Computed values

According to mBEEF, Li3Nb3Fe2OsSn3 in Imm2 has a unit cell volume of 347.2 Å³ and a number of formula units Z of 2.
At the DFT-r2SCAN level, TiMo4Ga2 in Pmm2, #25 shows a unit cell volume (Z = 10) of 1060 Å³ and a volume per atom of 15.15 Å³.